DFT results

Within a thermal average over PBEsol's bands (fitted to HSE06's, with spin-orbit coupling), chalcopyrite CuBTe2 (carriers: holes) is found to have a valence-band conductivity effective mass based on HSE06 bands of 0.326 m0.